compound; symmetry; functional; result
orthorhombic YFe2AsP; Fmm2; PBEsol; "conventional cell volume 286.1 Å³; number of atoms in the cell 20"
L12 AuNi3; -; PBEsol; conventional cell volume (4 atoms) 48.21 Å³
tetragonal NbTa; P4/mmm; TPSS; "conventional cell volume 36.78 Å³; number of formula units Z 1; volume per atom 18.39 Å³"
cubic CuPdNiSn; F-43m; PW91; "conventional cell volume 238.2 Å³; number of formula units Z 4"
Ba2RuTaO6; Fm-3m; PBE; "conventional cell volume (Z = 4) 542.8 Å³; volume per atom 13.57 Å³"
orthorhombic rubidium difluoroiodate (RbIO2F2); Pca2_1; HSE06; "conventional cell volume (24 atoms) 475.1 Å³; volume per atom 19.79 Å³"
tetragonal Zr2ZnGa3Al2; I4mm; r2SCAN; conventional cell volume (Z = 2) 272.2 Å³
monoclinic Ru4B; Cm; r2SCAN; conventional cell volume (160 atoms) 1944 Å³